DFT results

As4MnOs2O14 in P-1 by r2SCAN (remark: another spin order may be lower) → net moment per formula unit 3.00 μB
BeSn₂N₂ in P2₁, monoclinic by r2SCAN+rVV10 → total magnetic moment 0.00 μB/formula unit
Tl3CrF6 in Fm-3m by r2SCAN (remark: other calculations of this phase find no net moment) → magnetic moment 3.0 μB per formula unit
ZnCoCr₄O₈ in F4̄3m, cubic by r2SCAN+U (remark: the magnetic order is undecided) → total spin moment 0.00 μB per formula unit
Fe5SnS8 in R-3m by r2SCAN → magnetic moment per formula unit 2.53 μB
Li₂MnSnS₄ in I4̄2m, tetragonal by PBEsol (remark: another spin order may be lower) → magnetic moment 5.00 μB/formula unit
Li7CuTe2O10 in P-1 by r2SCAN → magnetic moment 0.00 μB/formula unit
Zr₄PbC₃Bi in P3m1, trigonal by r2SCAN+rVV10 → magnetic moment 0.00 μB per formula unit
Ba2Au(PO4)2 in C2/m by r2SCAN → magnetic moment 0.00 μB per formula unit
Bi2O3 in Fd-3m by r2SCAN → net moment 0.00 μB per formula unit
SrCaMnBiO₆ in Cm, monoclinic by AM05 (remark: another spin order may be lower) → magnetic moment 3.03 μB per formula unit
VCo in Pm3̄m, cubic by r2SCAN+SOC → magnetic moment 1.97 μB/formula unit
A-type dysprosium oxide by PBE (remark: other calculations of this phase find no net moment) → magnetic moment 10.0 μB/formula unit
La₄NiPtSb₄ in P2₁/m, monoclinic by r2SCAN → magnetic moment per formula unit 0.00 μB
ScAuSb in F4̄3m, cubic by r2SCAN → magnetic moment per formula unit 0.00 μB
SrLaMgTaO₆ in Pc, monoclinic by HSE06 → total spin moment 0.00 μB per formula unit
Mg3NiPt2Sn3 in P-62m by r2SCAN → total spin moment 0.00 μB/formula unit
Ti₂NiIr₂AgAl₂ in P4̄m2, tetragonal by r2SCAN → net moment 0.00 μB per formula unit
KNa₂CrH₆ in P2₁/c, monoclinic by r2SCAN → magnetic moment per formula unit 3.0 μB
Gd₂AuGe₆ in C2/m, monoclinic by r2SCAN → net moment per formula unit 0.00 μB
Fe₂OCl₄ in Pmmn, orthorhombic by r2SCAN → net moment 0.00 μB/formula unit
C6H18Cl4P2Re in P21/c by r2SCAN+rVV10 → net moment 3.00 μB per formula unit
AgMgGaSe3 in Cm by r2SCAN → magnetic moment per formula unit 0.00 μB
HfZrOs₄Si₂ in P4/mmm, tetragonal by r2SCAN → total spin moment per formula unit 0.00 μB